DFT results

| crystal | space group | case | theory | remark | result |
|---|---|---|---|---|---|
| Ir₅MoTa₄ | #123 | - | DFT (r2SCAN) | - | average imaginary part of the interband relative permittivity (800–2500 nm) 17 |
| Ru₆ScGe₆ | #191 | 99Ru Mössbauer spectrum | DFT (r2SCAN) | - | isomeric shift of ruthenium referred to Ru metal -0.49 mm/s; Ru quadrupole coupling constant 0.36 mm/s; EFG Vzz (Ru) 4.60 ×10²¹ V/m²; (Vxx − Vyy)/Vzz at the Ru site 0.90 |
| half-Heusler SnAuSc | #216 | - | HSE06+SOC | - | intrinsic S at T = 300 K (DOS scattering model) 148 uV/K; intrinsic S at T = 600 K (DOS scattering model) 77 uV/K; intrinsic S at T = 900 K (DOS scattering model) 53 uV/K |
| BaLa2O4 | Cmcm | electrons | HSE06+SOC | - | thermoelectric power (TEP) at 900 K with doping of 1e+18 per cubic centimetre -597 uV/K; thermoelectric power (TEP) at 900 K with doping of 1e+19 per cubic centimetre -400 uV/K; thermoelectric power (TEP) at 900 K with doping of 1e+20 per cubic centimetre -210 uV/K; thermoelectric power (TEP) at 900 K with doping of 1e+21 per cubic centimetre -68 uV/K |
| dibarium trisilicate | #4 | (100) slab, O termination above Ba | DFT (r2SCAN) | - | surface formation energy 0.8 J m-2 |
| WSnCu₆Se₈ | #216 | tungsten-on-tin antisite (WSn), growth conditions most conducive to defect formation | r²SCAN with HSE06 band edges | further charges may be stable | defect formation enthalpy with the Fermi energy at midgap 1.05 eV |
| non-crystalline Se-Ga-S (9 at.% Ga and 9 at.% S, balance Se) | - | - | r²SCAN+rVV10 | a learned potential made the glass | specific heat capacity in the harmonic approximation at 100 K 0.235 J/(g K); specific heat capacity in the harmonic approximation at 150 K 0.278 J/(g K); specific heat capacity in the harmonic approximation at 200 K 0.300 J/(g K); specific heat capacity in the harmonic approximation at 250 K 0.312 J/(g K); specific heat capacity in the harmonic approximation at 300 K 0.319 J/(g K); specific heat capacity in the harmonic approximation at 400 K 0.327 J/(g K) |
| Pd2Cu2Au5 | P-1 | - | DFT (r2SCAN) | - | unscreened intraband plasma energy 6.68 eV; minimum unscreened plasma energy over polarizations 5.79 eV; negative of the ratio of the real to the imaginary part of the permittivity at 633 nm 0.62; absorptance averaged over the solar spectrum in the opaque limit 31 %; luminous transmittance T_lum for a 10 nm thin film 32 %; hyperbolic spectral bandwidth Δ(ħω) 0.00 eV |
| BiNaGeO₄ | #62 | - | DFT (r2SCAN) | - | mean atoms-in-molecules (AIM) basin volume for Na 8.3 Å³; mean atoms-in-molecules (AIM) basin volume for Bi 19.2 Å³; mean atoms-in-molecules (AIM) basin volume for Ge 8.4 Å³; mean atoms-in-molecules (AIM) basin volume for O 16.6 Å³ |
| Fe₂CoKCl₈ | #1 | - | r²SCAN+U+rVV10 | - | E_hull 75 meV per atom; crystal density 2.68 g/cm3 |
| orthorhombic samarium chromite | - | at 600 kelvin | r²SCAN+U | - | κ_lat 4.5 W/(m·K); κ_lat without phonon-isotope scattering 4.6 W/(m·K); lattice thermal conductivity at a grain size of 100 nm 3.1 W/(m·K); lattice thermal diffusivity 1.3 mm²/s; CV/V 3.40 MJ/(m³ K); anharmonic linewidth/frequency (heat-capacity-weighted, %) 3.3 |
| IGZO | #10 | substitutional aluminum on the gallium site complexed with a vacant indium site (AlGa–VIn), modeled as an ordered alloy | DFT (r2SCAN) | Al_Ga–v_In can rearrange into a lower defect | E_bind (energy released on pairing) for Al_Ga (q = 0) + Va_In (q = -3) → (Al_Ga-Va_In) (q = -3) -0.02 eV |
| α-BiNbO₄(010)/monoclinic BiO₂(100) heterojunction | - | - | r²SCAN+rVV10 with HSE06 band edges | - | valence band lineup (film measured from the substrate) 0.114 eV; conduction band lineup (film measured from the substrate) 1.95 eV |
| HfTi6Mn2 | C2/m | - | DFT (r2SCAN) | - | 400–700 nm absorption cross section per volume of a sphere in water in the small-particle limit 9.5 μm²/μm³; 700–1350 nm absorption cross section per volume of a sphere in water in the small-particle limit 4.3 μm²/μm³ |
| Al₃Ni₂La | #63 | - | DFT (r2SCAN) | - | modulus of elasticity in shear 62 GPa; E 155 GPa |
| alpha-bismuth tantalate | - | - | DFT (r2SCAN) | - | electronic contribution to the dielectric constant 5.35; frequency of the lowest Γ-point optical mode 29 cm⁻¹; maximum zone-center phonon frequency with LO-TO splitting 902 cm⁻¹ |